Calculated properties

According to harmonic phonons in HSE06 (as a correction to r2SCAN's), monoclinic Pb3TiO5 (P2_1) has an average phonon frequency (HSE06) of 271 cm⁻¹, a vibrational zero-point energy (ZPE) with the HSE06 hybrid functional of 50.4 meV atom⁻¹, a minimum phonon frequency over cell-doubling q-points from HSE06 (negative values denote imaginary frequencies) of 19 cm⁻¹, a maximum phonon frequency (HSE06) of 791 cm⁻¹, a ⟨F⟩_Ti (HSE06) of 549 N/m and an average vibrational frequency of Ti (HSE06) of 376 cm⁻¹.
According to harmonic phonons in HSE06 (with PBEsol+U's Born charges), tetragonal FeAl2O4 (I4_1/amd) has an average phonon frequency (HSE06) of 441 cm⁻¹, a vibrational zero-point energy (ZPE) with the HSE06 hybrid functional of 81.9 meV atom⁻¹, a minimum phonon frequency over cell-doubling q-points from HSE06 (negative values denote imaginary frequencies) of 90 cm⁻¹, a maximum phonon frequency (HSE06) of 809 cm⁻¹ and a ⟨F⟩_Fe (HSE06) of 188.6 N/m.